First-principles data

crystal  space group  functional  volume of the unit cell (Z = 2) [Å³]
Sr3SeTe2  #71  SevenNet-l3i5 (machine-learned potential)  430.2